First-principles data

With DFT (r2SCAN), we obtain for V3MoGa2C2 (space group P3m1) a ΔEf of -0.47 eV per atom.

Calculations on LuZn3As3 (space group P63/mmc) with DFT (r2SCAN) yield a mh (∥ ab) of 0.31 m₀ and a c-axis hole mass mh,c of 0.73 m₀.

Calculations on C16H20S2 (space group P-1) with rVV10 (remark: doubtful: the cell isn't fully relaxed) yield a computed Eg (direct) of 2.429 eV.

With hybrid DFT (HSE06), we obtain for Sb incorporated on the Se sublattice (next to 3 Cu and 1 Ta) in Cu6TaNbSe8 (space group I-4m2) (on 1 of 16 sublattice sites) (remark: doubtful) a total magnetic moment per cell of 0.000 μ_B and a largest local spin magnetic moment μ_spin of 0.000 μ_B.